Compound & Space group & Functional & Cell volume V (Z = 4) [Å³] \\
\hline
VNiB & Pnma & DFT (r2SCAN) & 112.9 \\